{"formula": "scandium cobalt nickel carbide (Sc2CoNiC)", "sg": "P4/mmm", "xc": "r2SCAN", "mean spins with what they induce (Co) [μB]": 1.25}
{"formula": "lithium palladium iridium oxide (Li4PdIrO6)", "sg": "C2", "xc": "r2SCAN", "mean spins with what they induce (Ir) [μB]": 1}
{"formula": "CaIrTeO6", "sg": "P-31c", "xc": "r2SCAN", "mean spins with what they induce (Ir) [μB]": 1}
{"formula": "calcium iron silicide (Ca3Fe4Si4)", "sg": "I-43m", "xc": "r2SCAN", "mean spins with what they induce (Fe) [μB]": 2.39}
{"formula": "Li3Ni2SbO6", "sg": "C2/m", "xc": "r²SCAN+U", "mean spins with what they induce (Ni) [μB]": 2}
{"formula": "thallium tungsten chloride (Tl2WCl6)", "sg": "I4/mmm", "xc": "r²SCAN+U+rVV10", "mean spins with what they induce (W) [μB]": 2}
{"formula": "EuPSe3", "sg": "P2_1/c", "xc": "r²SCAN+U", "mean spins with what they induce (Eu) [μB]": 6.98}
{"formula": "K3Na2AgF9", "sg": "C2/m", "xc": "r2SCAN", "mean spins with what they induce (Ag) [μB]": 0.99}
{"formula": "Ag3PdBr8", "sg": "R-3m", "xc": "r2SCAN", "mean spins with what they induce (Ag) [μB]": 0.22}
{"formula": "cadmium nickel fluoride (CdNi2F6)", "sg": "P4_2/mnm", "xc": "r²SCAN+U", "mean spins with what they induce (Ni) [μB]": 2}
{"formula": "manganese palladium bromide (MnPdBr6)", "sg": "C2/m", "xc": "r²SCAN+U+rVV10", "mean spins with what they induce (Mn) [μB]": 5}
{"formula": "Ca2MnO4", "sg": "Cmce", "xc": "r2SCAN", "mean spins with what they induce (Mn) [μB]": 2.94}
{"formula": "ZrTi2Te4", "sg": "C2/m", "xc": "r2SCAN", "mean spins with what they induce (Ti) [μB]": 0.81}
{"formula": "lanthanum chromium tantalum oxide (LaCrTaO6)", "sg": "P-31c", "xc": "r²SCAN+U", "mean spins with what they induce (Cr) [μB]": 2}
{"formula": "ZrV6Sn6", "sg": "P6/mmm", "xc": "r2SCAN", "mean spins with what they induce (V) [μB]": 0.82}
{"formula": "Ti4TaCo intermetallic", "sg": "Cmmm", "xc": "r2SCAN", "mean spins with what they induce (Co) [μB]": 1.25}
{"formula": "copper zinc rhodium oxide (CuZnRhO4)", "sg": "Imma", "xc": "r2SCAN", "mean spins with what they induce (Cu) [μB]": 0.77, "mean spins with what they induce (Rh) [μB]": 0.77}
{"formula": "LaZrGa intermetallic", "sg": "P4/nmm", "xc": "r2SCAN", "mean spins with what they induce (La) [μB]": 0.41}
{"formula": "calcium magnesium cobalt oxide (CaMg14CoO16)", "sg": "Pmmm", "xc": "r2SCAN", "mean spins with what they induce (Co) [μB]": 2.94}
{"formula": "strontium ruthenium tantalum oxide (SrRuTaO6)", "sg": "P312", "xc": "r2SCAN", "mean spins with what they induce (Ru) [μB]": 3}
{"formula": "cesium lead manganese fluoride (Cs2PbMnF6)", "sg": "Fm-3m", "xc": "r²SCAN+U", "mean spins with what they induce (Mn) [μB]": 5}
{"formula": "cesium potassium titanium bromide (CsK2TiBr6)", "sg": "P1", "xc": "r²SCAN+U+rVV10", "mean spins with what they induce (Ti) [μB]": 1}
{"formula": "thallium palladium fluoride (TlPdF4)", "sg": "C2/c", "xc": "r2SCAN", "mean spins with what they induce (Pd) [μB]": 1}
{"formula": "Cs3Mn2InBr9", "sg": "P-3m1", "xc": "r2SCAN", "mean spins with what they induce (Mn) [μB]": 4.57}